r²SCAN with HSE06 band edges run on MgGeAs2 in I-42d, O on As's site, in the growth that favours it most finished: formation energy for E_F in the middle of the band gap = 2.70 eV
r²SCAN+rVV10 with HSE06 band edges run on Cd5TeSe4 in P3m1, No. 156, tellurium monovacancy (VTe), 1a site, fractional coordinates 0, 0, 0.92, growth limit where the defect forms most readily (remark: further charges may be stable) finished: formation energy for E_F in the middle of the band gap = 0.93 eV